Crystal & Space group & Theory & Result \\
\hline
V2NbTa2C5 & I4/mmm & r2SCAN+SOC & unit cell volume (20 atoms) 207.8 Å³; volume per atom 10.39 Å³ \\
Pb4Zn2Se5Te & P-3m1 & vdW-DF3-opt2 & conventional cell volume 315.3 Å³; number of atoms in the cell 12 \\